Simulation summary

BeCdO2 (I-42d) was studied in DFT (PBEsol) (remark: without LO-TO splitting), where its maximum zone-center phonon frequency (no LO-TO splitting) equals 694 1/cm.